{"formula": "LiAg4Br5", "sg": "I4/m", "xc": "r2SCANh", "volume of the unit cell [Å³]": 474.5, "number of atoms in the cell": 20}
{"formula": "B2 CsBr", "xc": "MACE-MPA-0+D3(BJ) (machine-learned potential)", "volume of the conventional unit cell (2 atoms) [Å³]": 79.74}
{"formula": "RuNiSi4", "sg": "R-3m", "xc": "r2SCAN", "volume of the conventional unit cell (hexagonal axes, 18 atoms) [Å³]": 250.1}
{"formula": "CaFeSi", "sg": "P4/nmm", "xc": "r2SCAN", "unit-cell volume [Å³]": 115.3, "number of formula units Z": 2}
{"formula": "Pb2TiZrO6", "sg": "Amm2", "xc": "MACE-MPA-0 (machine-learned potential)", "remark": "doubtful: it relaxed to a cell whose proportions differ from the given one's by over 8%", "volume of the conventional unit cell [Å³]": 297.6, "number of atoms in the cell": 20}
{"formula": "Au2CdGeTe4", "sg": "I-42m", "xc": "HSE12s", "unit cell volume [Å³]": 505.0, "number of atoms in the cell": 16}
{"formula": "AlHfVO6", "sg": "Pna21", "xc": "r2SCAN+rVV10", "unit cell volume (36 atoms) [Å³]": 349.6}
{"formula": "LiMgSeCl", "sg": "R3m", "xc": "PBEsol", "cell volume (hexagonal axes) [Å³]": 288.7, "number of atoms in the cell": 12}
{"formula": "BaNiCuP4", "sg": "I-4m2", "xc": "r2SCAN", "conventional cell volume [Å³]": 253.8, "number of formula units Z": 2, "volume per atom [Å³]": 18.13}
{"formula": "Ta5V2C6Si", "sg": "R3m", "xc": "PET-OMat-S (machine-learned potential)", "unit-cell volume (hexagonal axes) [Å³]": 481.3, "number of atoms in the cell": 42}
{"formula": "MoNbCo2Si4", "sg": "P-4m2", "xc": "r2SCAN", "unit cell volume (Z = 1) [Å³]": 102.4}
{"formula": "HgPbSe2", "sg": "Pmc21", "xc": "PBEsol", "unit-cell volume (8 atoms) [Å³]": 257.3, "volume per atom [Å³]": 32.16}